Simulation summary

the study of a defect (r2SCAN, along one configuration coordinate) predicts that Sb on Te's site in La2O2Te in I4/mmm has a defect luminescence FWHM at 300 K of 0.36 eV and a defect electron-phonon coupling strength (Huang-Rhys S) of 18.3.
the study of a defect (r2SCAN+rVV10, along one configuration coordinate) gives substitutional gallium on the tin site in orthorhombic SnPOF7 in Pbca, orthorhombic a defect luminescence FWHM at 300 K of 1.01 eV and a defect electron-phonon coupling strength (Huang-Rhys S) of 52.9.
the study of a defect (r2SCAN, along one configuration coordinate) gives substitutional copper on the magnesium site in monoclinic MgV2O6 in C2/m, monoclinic a defect luminescence FWHM at 300 K of 0.45 eV and a defect electron-phonon coupling strength (Huang-Rhys S) of 9.1.